Compound & Space group & Theory & Remark & ε_s & experiment \\
\hline
CsK3H4O4 & P1 & PBEsol & doubtful: it relaxed to a cell whose proportions differ from the given one's by over 8% & 11 & - \\
oldhamite (calcium monosulfide) & - & r²SCAN & - & 11 & static permittivity = 9.3 \\